Calculated properties

Task: estimate the GGA-PBEsol result for Zn2Cd2SeS3 [No. 42].
Answer: volume of the unit cell 725.1 Å³, number of formula units Z 4 and volume per atom 22.66 Å³

Task: estimate the r²SCAN result for RhNi4Hf [No. 216].
Answer: unit cell volume 298.8 Å³ and number of atoms in the cell 24

Q: What does GGA-PBEsol give for RhYGe [No. 62]?
A: The cell volume V is 218.8 Å³, the number of formula units Z is 4 and the volume per atom is 18.24 Å³.

Q: What does MACE-MPA-0 (machine-learned potential) give for Sn3HfBa4O12 [No. 166]?
A: The volume of the conventional unit cell (hexagonal axes, 60 atoms) is 939.8 Å³.

Task: estimate the r2SCAN+rVV10 result for Ag16HfSn7Te16Se8 [Pm].
Answer: conventional cell volume (48 atoms) 1482 Å³ and volume per atom 30.88 Å³

Task: estimate the PET-OMat-S (machine-learned potential) result for Ga2HfCo2 [No. 139].
Answer: volume of the unit cell 147.7 Å³, number of formula units Z 2 and volume per atom 14.77 Å³

Task: estimate the r²SCAN result for Bi4Ba3O12 [No. 229].
Answer: cell volume V 626.6 Å³, number of atoms in the cell 38 and volume per atom 16.49 Å³

Q: What does r²SCAN give for LaB2C2 [No. 127]?
A: The cell volume V (Z = 2) is 116.3 Å³.

Task: estimate the r²SCAN result for SbNb2VO10 [No. 6].
Answer: unit cell volume (14 atoms) 184.0 Å³

Q: What does GGA-PBE give for AgAlO2 [P63/mmc]?
A: The cell volume is 91.04 Å³ and the number of atoms in the cell is 8.

Q: What does r²SCAN give for Cu2HgSnS2Se2 [Fmm2]?
A: The cell volume V (Z = 4) is 734.5 Å³ and the volume per atom is 22.95 Å³.

Task: estimate the GGA-PBEsol result for GeTiO4 [C2].
Answer: volume of the conventional unit cell 494.6 Å³ and number of atoms in the cell 24

Task: estimate the GGA-PBEsol result for Sn3WHf2 [No. 166].
Answer: unit cell volume (hexagonal axes, 18 atoms) 371.2 Å³

Task: estimate the r²SCAN result for Ca2Si5N8 [No. 9].
Answer: cell volume (Z = 4) 719.4 Å³

Q: What does HSE give for AlGaGd2O6 [No. 14]?
A: The cell volume is 215.8 Å³ and the number of atoms in the cell is 20.

Task: estimate the GGA-PBEsol result for Ga2Sc2YN5 [No. 160].
Answer: unit cell volume (hexagonal axes) 332.3 Å³, number of formula units Z 3 and volume per atom 11.08 Å³